DFT results

Q: What does r²SCAN give for HfCoZn3 (No. 11) (remark: metallic, and in good metals electrons carry most of the heat)?
A: The B/G is 3.24, the longitudinal wave velocity is 4.17 km/s, the transverse sound velocity is 1.95 km/s, the Debye velocity is 2.20 km/s, the Debye temperature is 267 K and the amorphous limit of the lattice thermal conductivity is 0.75 W/(m K).

Task: estimate the MS0 result for Hg-site Bi (Bi_{Hg}) in HgZn3O4 (No. 31) (1 in 4).
Answer: theoretical max. energy gap near EF 0.756 eV and theoretical energy separation between the highest filled and lowest empty states 0.000 eV